## ZnInGaSe3S [P1, #1], at 300 K
r2SCAN+rVV10 results
force from third-order IFCs as % of that from second-order IFCs at classical thermal displacements: 19
four-phonon scattering as a percentage of all scattering of heat-carrying phonons: 9
percentage contribution of tunneling to thermal conductivity: 1

## BeZn3Te4 [I-42m, #121], -1% biaxial strain in the (001) plane
r2SCAN results
lowest optical-branch frequency at the BZ center (negative for an imaginary mode): 63.28 cm-1
⟨ε_∞⟩: 7.606
directionally averaged long-wavelength refractive index: 2.758
optical birefringence (extraordinary minus ordinary): 0.012